Calculated properties

Compound, Symmetry, Method, Result
SbNbO4, I41/a, r2SCAN, cell volume (24 atoms) 304.4 Å³
trigonal HfAlCN, #156, PET-OMAD-S (machine-learned potential), unit cell volume 44.03 Å³; number of formula units Z 1
orthorhombic silicon ditelluride (SiTe2), #72, HSE06+D3, cell volume (12 atoms) 437.6 Å³; volume per atom 36.47 Å³
tetragonal Ac2CoN2, #139, r2SCAN, conventional cell volume 191.1 Å³; number of formula units Z 2
hexagonal Mg2ZrO3, #194, r2SCAN, cell volume V (12 atoms) 126.7 Å³
monoclinic InScO3, #12, PBE, volume of the conventional unit cell 261.2 Å³; number of atoms in the cell 20
cubic CuIn, #198, r2SCAN, unit cell volume 137.8 Å³; number of atoms in the cell 8
orthorhombic NaAtO3, #62, r2SCAN, unit-cell volume 282.6 Å³; number of formula units Z 4